First-principles data

## Fe<sub>3</sub>Ni<sub>5</sub> in P4/mmm
EAM (force field) results
V/N: 11.2 Å³ per atom

## In<sub>2</sub>PbBr<sub>2</sub>I<sub>2</sub> in C2/m
CHGNet 0.3.0 (machine-learned potential) results
V/N: 39.7 Å³ per atom

## Mn(IO<sub>3</sub>)<sub>2</sub> in P2<sub>1</sub>
r2SCAN meta-GGA results
V/N: 15.4 Å³ per atom

## TiNbAl in P6<sub>3</sub>/mmc
SCAN+rVV10 results
V/N: 16.6 Å³ per atom